Computed values

Fe₇Co₂Al₃ [#12] by DFT-PBEsol => formation energy per atom -0.25 eV/atom
B₂₄C₃O₂ [#8] by diffusion Monte Carlo on cohesion (with LDA's fixed nodes, against r2SCAN+rVV10) => diffusion Monte Carlo correction to the cohesive energy -0.27 eV/atom
rhodochrosite (MnCO3) [R-3c] by AM05 (remark: in its own antiferromagnetic order) => total magnetic moment per atom 0.00 Bohr magnetons per atom
Ba₅Se₄S [#71] by r2SCAN+rVV10 => rate of change of the top mode's frequency with pressure 5.7 cm-1/GPa, Grüneisen parameter of the highest-frequency mode 1.21, lowest mode Grüneisen parameter γ_i, excluding modes below 50 cm-1 -0.6, bulk modulus B 42 GPa
CdSbAt [#11] by r2SCAN+rVV10 shifted to the HSE06 gap => n(589 nm, E ⊥ ab) 3.16, refractive index along the a axis at 589 nm 3.30, refractive index at 589 nm for light polarized along b 3.44
Pb₂As₃O₆Br [#11], conduction-band electrons by HSE06 with spin–orbit coupling => S (300 K, doping 1e+18 cm⁻³) -580 μV K⁻¹, S (300 K, doping 1e+19 cm⁻³) -383 μV K⁻¹, S (300 K, doping 1e+20 cm⁻³) -195 μV K⁻¹, S (300 K, doping 1e+21 cm⁻³) -64 μV K⁻¹
YNiCu [Pmma], (100) surface, 10.0 Å film by DFT-HSE06 (remark: doubtful) => density of states within about 0.2 eV of the Fermi energy 0.518 states/eV per atom
Zr3Cu3Al2 [P-62m] by DFT-r2SCAN => Cu–Al nearest-neighbor distance 2.41 angstrom, Zr–Cu nearest-neighbor distance 2.86 angstrom
body-centered tetragonal In, +0.8% uniaxial strain along [110] by DFT-r2SCAN => intrinsic resistivity at 300 K 10.8 micro-ohm cm; vs experiment: unstrained In (I4/mmm): resistivity = 8.4 μΩ cm (293 K)
Sr₃CaMn₂O₈ [#99] by r2SCAN+U => specific heat at constant volume at 298 K 0.521 J/(g K)
TaRu₂Sb [#123] by PBEsol+DMFT => largest screened d-shell local moment in the paramagnetic phase 0.101 μB, largest equal-time local magnetic moment of any d shell 1.482 μB, quasiparticle mass renormalisation 1.093
Ca₃(AsO₄)₂ [#166], conduction-band electrons by r2SCAN with spin–orbit coupling => S (900 K, doping 1e+18 cm⁻³) -535 μV K⁻¹, S (900 K, doping 1e+19 cm⁻³) -338 μV K⁻¹, S (900 K, doping 1e+20 cm⁻³) -157 μV K⁻¹
Si₂(CN₂)N₂ [#41], Al_Si by DFT-HSE06 (remark: further charges may be stable) => zero-phonon transition energy for electron capture by the q = 0 defect 5.16 eV, lattice reorganization energy λ (e⁻ capture, initial q = 0) 0.57 eV, average phonon energy ⟨ħω⟩ for electron trapping at a defect of charge 0 89 meV, lower bound on the Huang–Rhys factor S for electron capture in charge state 0 6.3, classical energy barrier to non-radiative electron capture by the defect in charge state 0 9.34 eV, PL peak position for radiative electron capture by the 0 charge state 4.60 eV
FrPdAtO₆ [#149] by DFT-r2SCAN => mean atomic volume 19.0 Å³ per atom
Sr₂MnFeO₆ [#225] by r2SCAN+U => V_zz at the Sr nucleus 0.00 ×10²¹ V/m², V_zz at the Mn nucleus 0.00 ×10²¹ V/m², V_zz at the Fe nucleus 0.00 ×10²¹ V/m², V_zz at the O nucleus 11.4 ×10²¹ V/m², η_Q(O) 0.00, magnitude of the O quadrupole coupling constant 7.03 MHz
Rh₂Ge [#62] by DFT-r2SCAN (remark: metallic, and in good metals electrons carry most of the heat) => electronic contribution to the thermal conductivity at 300 K (Wiedemann–Franz law) 12 W/(m·K), K/G 2.95, longitudinal speed of sound 5.39 km s⁻¹, shear-wave speed c_s 2.60 km s⁻¹, Debye-averaged speed of sound 2.93 km s⁻¹, T_Debye 362 K, theoretical minimum κ_L 1.0 W/(m·K)